Computed values

| Formula | Symmetry | Case | Theory | Remark | net magnetization [μB/atom] |
|---|---|---|---|---|---|
| trigonal GeHf$_{9}$Te$_{17}$ | P3m1 | - | r²SCAN | - | 0.00 |
| BeAl2VO6 | P21/c | - | r2SCAN+U | the magnetic order is undecided | 0.00 |
| tetragonal CoLaSb$_{2}$ | P4/nmm | - | PBEsol | - | 0.20 |
| pyrochlore In$_{2}$Mn$_{2}$O$_{7}$ | - | - | r2SCAN+U | - | 0.55 |
| monoclinic Mn$_{5}$S$_{8}$ | C2/m | - | r2SCAN+rVV10 | the magnetic order is undecided | 0.51 |
| monoclinic Ca$_{7}$Ge$_{6}$La$_{2}$O$_{34}$Pb$_{6}$Si$_{3}$ | Pm | - | r²SCAN | - | 0.00 |
| monoclinic GaInMo$_{2}$O$_{8}$ | C2 | - | SCAN+rVV10 | - | 0.17 |
| tetragonal Ga$_{5}$HfMn$_{2}$ | I4/mmm | - | r²SCAN | - | 0.76 |
| eldfellite (sodium iron(III) sulfate) | - | - | r2SCAN+U | - | 0.00 |
| tetragonal BaFe$_{2}$P$_{4}$ | I4/mmm | - | r²SCAN | - | 0.00 |
| trigonal BaO$_{6}$PaU | P-31c | - | r²SCAN | - | 0.11 |
| tetragonal MnPt$_{7}$ | I4/mmm | - | PBEsol | - | 0.55 |
| rhombohedral Ag$_{6}$F$_{12}$Ge | R-3 | - | r²SCAN | - | 0.11 |
| orthorhombic Fe$_{8}$MnNiPd$_{2}$ | Pmm2 | uniaxial strain ε = +1.2% along [001] | r²SCAN | - | 2.26 |
| Li2ZrN2 | P-3m1 | - | r2SCAN+rVV10 | - | 0.00 |
| Cs2Np2O7 | C2/m | - | r²SCAN | - | 0.00 |